First-principles data

A freestanding sheet of ZrSn2Se6 in R-3 (2-layer) was studied in HSE06+D3, where its theoretical smallest direct gap equals 1.238 eV.